DFT results

CaGe4O9 [C2, no. 5] was studied in rigid-ion Morse (force field), where its cell volume V (Z = 2) equals 358.2 Å³.
Within LAK, half-Heusler NiYSb is found to have a cell volume V of 265.2 Å³ and a number of formula units Z of 4.
HfSiC2 [P3m1, no. 156] was studied in SevenNet-0 (machine-learned potential), where its cell volume V equals 155.6 Å³, its number of formula units Z equals 3 and its volume per atom equals 12.97 Å³.
Within BEEF-vdW, Ga2PtNiMo12 [Fm-3, no. 202] is found to have a cell volume V of 980.8 Å³ and a number of atoms in the cell of 64.
Within GGA-PBE, Pd2YB2C [I4/mmm, no. 139] is found to have a cell volume V of 153.7 Å³, a number of atoms in the cell of 12 and a volume per atom of 12.81 Å³.
Within GGA-PBEsol, SnLiS2 [Fd-3m, no. 227] is found to have a cell volume V (64 atoms) of 1207 Å³ and a volume per atom of 18.86 Å³.
Within PET-OMat-S (machine-learned potential), Ti4O5 [I4/m] is found to have a cell volume V (Z = 2) of 183.9 Å³ and a volume per atom of 10.22 Å³.
K2GeO2S [C2/m, no. 12] was studied in r²SCAN, where its cell volume V (24 atoms) equals 517.2 Å³.
NiLaCa [I4mm, no. 107] was studied in BLYP, where its cell volume V equals 171.1 Å³ and its number of formula units Z equals 2.
Within r²SCAN, In3PAsSb [C222, no. 21] is found to have a cell volume V (24 atoms) of 711.2 Å³.
Na3SrCa2AsSb2 [Amm2] was studied in HSE, where its cell volume V (18 atoms) equals 512.2 Å³.
Within r2SCAN+rVV10, TiHfSbSe6 [C2/m, no. 12] is found to have a cell volume V of 900.4 Å³, a number of formula units Z of 4 and a volume per atom of 25.01 Å³.
Within LDA, Nb2CaO6 [C2/m, no. 12] is found to have a cell volume V of 238.3 Å³ and a number of formula units Z of 2.
Ga3Al2N3O3 [Pmm2, no. 25] was studied in vdW-DF-cx, where its cell volume V (11 atoms) equals 132.6 Å³.
Within GGA-PBEsol, Pd2FeTi [I4/mmm, no. 139] is found to have a cell volume V (8 atoms) of 110.9 Å³ and a volume per atom of 13.86 Å³.
AlPNCl5 [P-1, no. 2] was studied in r2SCAN+rVV10, where its cell volume V (Z = 2) equals 413.4 Å³.